Simulation summary

DFT (r2SCAN) gives ScGaO3 in Pna21 an electronic dielectric constant of 4.00, a minimum optical phonon frequency at q = 0 of 96 cm⁻¹ and a highest zone-centre vibrational frequency including the LO shift of 787 cm⁻¹. hybrid DFT (HSE06) gives InIr2Ta2Sb in I-42d, no. 122 an electronic dielectric constant of 15.8, a RI of 3.97, a linear birefringence of 0.007, a below-gap reflectance of 0.357 and an αe of 23.6 Å³ per formula unit.